crystal & symmetry & method & average interband dielectric loss factor ε″ over the 800–2500 nm band \\
\hline
Ba3LaAg4 & P4/mmm & r2SCAN & 13 \\
tetragonal Zr5RhZn4 & No. 123 & r2SCAN & 37 \\